Sc8Mg3ZnGa4 (space group Pm-3m) was studied in PBEsol, where its unit cell volume equals 308.0 Å³ and its number of atoms in the cell equals 16.
BaMgH₄ (space group Cmcm) was studied in r2SCAN+SOC, where its unit cell volume equals 323.9 Å³ and its number of formula units Z equals 4.
NaMnCrF₆ (space group P321) was studied in r2SCAN+U, where its unit cell volume (Z = 3) equals 348.6 Å³.
Within LDA, LaRhAl4Si2 (space group P4/mmm) is found to have a unit cell volume (8 atoms) of 139.9 Å³ and a volume per atom of 17.48 Å³.
Within PBE0, Ca₂Al₂SiGeO₈F₂ (space group C2) is found to have a unit-cell volume of 356.2 Å³ and a number of atoms in the cell of 32.
Within r2SCAN+U, Fe-langasite Sr₃Fe₃TaSi₂O₁₄ is found to have a unit cell volume of 308.9 Å³ and a number of atoms in the cell of 23.
La₅Y (space group Cmmm) was studied in r²SCAN, where its cell volume V (12 atoms) equals 446.8 Å³ and its volume per atom equals 37.23 Å³.
Within r2SCAN+D3(BJ), LiMgN (space group F-43m) is found to have a cell volume V (12 atoms) of 120.6 Å³.